DFT results

According to r²SCAN, La$_{2}$Ni$_{4}$GeAs$_{3}$ in P$\bar{4}$m2 has a hull distance of 23 meV atom⁻¹, a cohesive energy of 4.78 eV atom⁻¹, a N(E$_{F}$) of 0.53 per eV per atom, a γ$_{band}$ of 12.6 mJ/(mol K²) and a calculated density of 7.93 g/cm^3.
According to r²SCAN, La3Al4Si4 in Immm has a hull distance of 68 meV atom⁻¹, a cohesive energy of 4.62 eV atom⁻¹, a N(E$_{F}$) of 0.52 per eV per atom, a γ$_{band}$ of 13.5 mJ/(mol K²) and a calculated density of 4.50 g/cm^3.
According to r²SCAN, Cs$_{2}$AgAu in Amm2 has a hull distance of 24 meV atom⁻¹, a cohesive energy of 2.08 eV atom⁻¹, a N(E$_{F}$) of 0.05 per eV per atom, a γ$_{band}$ of 0.44 mJ/(mol K²), a calculated density of 5.64 g/cm^3 and a SOC-corrected formation energy of -0.146 eV atom⁻¹.
According to r²SCAN, NaIr$_{2}$P$_{2}$ in I4/mmm has a hull distance of 35 meV atom⁻¹, a cohesive energy of 5.05 eV atom⁻¹, a N(E$_{F}$) of 0.22 per eV per atom, a γ$_{band}$ of 2.55 mJ/(mol K²), a calculated density of 8.53 g/cm^3 and a SOC-corrected formation energy of -0.607 eV atom⁻¹.